[DFT (r2SCAN)] Co4Ga3Al (space group P4/mmm): imaginary dielectric function ε2(633 nm) = 17
[HSE06 + SOC] interface of InxGa1−xP (x = 0.6875) with InxGa1−xAs (x = 0.125) (substrate: In0.125Ga0.875As(001)): ΔEc (In0.125Ga0.875As relative to In0.6875Ga0.3125P) = -0.170 eV, ΔEv (In0.6875Ga0.3125P relative to In0.125Ga0.875As) = -0.428 eV, calculated band gap of In0.6875Ga0.3125P = 1.650 eV, calculated band gap of In0.125Ga0.875As = 1.051 eV
[hybrid DFT (HSE06)] Ca3In2O6 (space group I4/mmm), at the lattice parameters of Sr3In2O6: calculated smallest valence-to-conduction band gap at the same k-point = 3.179 eV, median optical transition energy = 8.878 eV
[MACE-MPA-0 (machine-learned potential)] La6C2SnSb (space group Fm-3m): minimum optical phonon frequency ω_min at the Γ point (imaginary modes negative) = -59.51 cm⁻¹
[DFT (r2SCAN)] BaAgF4 (space group C2/c): depth of the opposite-spin VBM below the overall VBM = 0.83 eV, CBM offset between the two spin channels = 3.26 eV
[rev-vdW-DF2] InGeTe3 (space group R-3), biaxial ε∥ = -1.5%, (0001) plane: volume per atom = 31.2 Å³ per atom
[DFT (r2SCAN)] crystalline Hf3V on amorphous HfO2 (remark: a learned potential made the glass): Φm of the separated electrode = 3.905 eV, unrelaxed interfacial separation energy per unit area = 4.164 J/m^2
[DFT-PBEsol] Sc4SiPS2 (space group Fmmm): volume per atom = 18.0 Å³ per atom
[DFT (r2SCAN)] Li8TaNb7O24 (space group R3): Raman shift Δν̃ of the most intense peak = 626 cm⁻¹, integrated intensity of the strongest Raman line as a percentage of the total = 20, Raman efficiency of the strongest peak = 1100 ×10⁻⁹ per cm per sr, total Raman scattering efficiency = 5400 ×10⁻⁹ per cm per sr, average ion-clamped dielectric constant = 4.88
[DFT (LDA)] β-oxygen, biaxial ε∥ = +2%, (0001) plane: conduction-band effective mass = 2.64 m0
[DFT (r2SCAN)] β-Al2TiO5 (space group Cmcm), (010) surface, ending in 2 O over 2 Al: Δz of surface O (positive away from the slab center) = 0.02 Å
[r2SCAN+U+rVV10] CeNiCl6 (space group P-31m): Ce 5d electron count per atom (filled states) = 2.0, Ce 4f electron count per atom (filled states) = 1.0, cerium 4f band centre (filled states only, valence band top at zero) = -0.88 eV, Ni 3d electron count per atom (filled states) = 8.3, nickel 3d band centre (filled states only, valence band top at zero) = -3.00 eV, Cl 3p electron count per atom (filled states) = 5.3
[DFT (r2SCAN)] Ca2FeN2 (space group C2/m), (001) surface, ending in Fe over N: m_loc of the uppermost Fe sites = 2.70 μ_B
[hybrid DFT (HSE06)] amorphous AlN, Si-for-Al substitution (SiAl) (remark: this method missed its lab check in oxides; a learned potential made the glass; only 3 of 6 sites gave a value): spread (1σ) across sites of the vertical defect level above Ev for charge -1 to 0 = 0.35 eV
[DFT (r2SCAN)] Ta2O3(TeO3)2 (space group P2_1/c): electron DOS effective mass = 3.6 m0, effective density of states at the conduction band edge at room temperature = 1.7e+20 cm^-3, energy difference between the first and second conduction bands = 0.00 eV, hole effective mass = 9.9 m0, hole DOS mass mdh = 14 m0, NV (300 K) = 1.3e+21 cm^-3
[r2SCAN with HSE06 band edges] AlN(0001)–Ti5Si3 interface (remark: this method failed its lab check): n-type SBH = 1.98 eV, p-type SBH = 3.63 eV